Q: What does DFT-PBE give for Ca$_{2}$ZrTiO$_{6}$ (P4/mmm)?
A: The conventional cell volume (10 atoms) is 129.5 Å³.

Task: estimate the PBE+D3(BJ) result for Sb$_{2}$SSeI$_{2}$ (Pmn2$_{1}$).
Answer: unit cell volume (Z = 2) 357.5 Å³

Task: estimate the DFT-HSE06 result for Ag$_{3}$PSe$_{4}$ (Pmn2$_{1}$) (remark: doubtful: this method may have relaxed the cell to another structure than the given one).
Answer: unit cell volume 403.9 Å³ and number of formula units Z 2

Task: estimate the r²SCAN+rVV10 result for In$_{3}$AsSe$_{3}$ (Pmn2$_{1}$).
Answer: unit cell volume 408.1 Å³ and number of formula units Z 2

Task: estimate the r²SCAN+rVV10 result for Ag$_{3}$Al$_{5}$S$_{9}$ (Cc).
Answer: cell volume V 1427 Å³ and number of atoms in the cell 68

Q: What does DFT-PBE give for NbRu2 (Fd-3m)?
A: The conventional cell volume is 373.8 Å³ and the number of atoms in the cell is 24.

Q: What does DFT-PBEsol give for LaAgSb (P-6m2)?
A: The unit cell volume is 78.25 Å³ and the number of atoms in the cell is 3.

Q: What does r²SCAN+U give for CoFe2In3AlO10 (P2/m)?
A: The cell volume is 393.7 Å³ and the number of atoms in the cell is 34.

Q: What does DFT-HSE06 give for K4ThO4 (C2/m)?
A: The unit cell volume is 379.0 Å³ and the number of formula units Z is 2.

Task: estimate the DFT-PBEsol result for Hf$_{2}$CoP (P2$_{1}$/m).
Answer: unit-cell volume (8 atoms) 125.6 Å³

Task: estimate the PET-MAD-S 1.6 (machine-learned potential) result for Hf$_{3}$Ru$_{2}$ (P6$_{3}$/m).
Answer: cell volume (10 atoms) 194.7 Å³ and volume per atom 19.47 Å³

Q: What does r²SCAN+rVV10 give for CsCu$_{2}$Br$_{2}$Cl (Cmcm)?
A: The volume of the conventional unit cell (Z = 4) is 643.2 Å³ and the volume per atom is 26.80 Å³.

Task: estimate the DFT-r2SCAN result for Li$_{2}$Sb$_{2}$Se$_{3}$S (Pm).
Answer: cell volume 193.2 Å³, number of atoms in the cell 8 and volume per atom 24.15 Å³

Task: estimate the DFT-PBEsol result for BeO (P6$_{3}$/m).
Answer: cell volume V (12 atoms) 97.87 Å³ and volume per atom 8.156 Å³

Task: estimate the PET-OMAD-S (machine-learned potential) result for Be$_{2}$Si$_{2}$Bi$_{3}$Sb (C2).
Answer: cell volume V (Z = 2) 416.5 Å³

Task: estimate the r²SCAN+rVV10 result for CaBe$_{2}$P$_{2}$ (P-3m1).
Answer: unit cell volume 79.55 Å³, number of atoms in the cell 5 and volume per atom 15.91 Å³

Task: estimate the PET-OMat-S (machine-learned potential) result for BaAu$_{3}$Ga$_{4}$ (P4/mmm).
Answer: cell volume 179.1 Å³, number of atoms in the cell 8 and volume per atom 22.38 Å³

Task: estimate the DFT-PBEsol result for SrCu (P63/mmc).
Answer: unit-cell volume (Z = 4) 239.2 Å³ and volume per atom 29.90 Å³

Task: estimate the optB86b-vdW result for P (Pm-3m).
Answer: cell volume (1 atom) 14.70 Å³ and volume per atom 14.70 Å³

Task: estimate the DFT-HSE06 result for PdCuSn6 (R-3).
Answer: unit cell volume (hexagonal axes, 24 atoms) 572.7 Å³

Task: estimate the DFT-PBEsol result for SnPbSi$_{14}$ (P-42m).
Answer: cell volume V 348.2 Å³ and number of atoms in the cell 16

Q: What does DFT-PBEsol give for Ag$_{3}$Cd (P6$_{3}$/mmc)?
A: The unit cell volume (8 atoms) is 138.5 Å³ and the volume per atom is 17.32 Å³.

Q: What does r²SCAN+U give for FrFeF$_{3}$ (Ama2)?
A: The cell volume (Z = 8) is 698.0 Å³ and the volume per atom is 17.45 Å³.

Task: estimate the PET-OMat-S (machine-learned potential) result for LaCoNiP$_{2}$ (I-4m2).
Answer: volume of the conventional unit cell 160.9 Å³, number of formula units Z 2 and volume per atom 16.09 Å³